Calculated properties

Q: What does MACE-MPA-0 (machine-learned potential) give for monoclinic Co3MnPt2 (space group #12)?
A: The volume of the conventional unit cell is 156.6 Å³ and the number of atoms in the cell is 12.